Simulation summary

BaP2S6 (space group C2/c) by r2SCAN+rVV10 → energy separation between the two highest valence bands 0.15 eV
La2YCoSn (space group P4/mmm) by r2SCAN → resistivity–mean free path product along the worst axis 22.3 ×10⁻¹⁶ Ω m²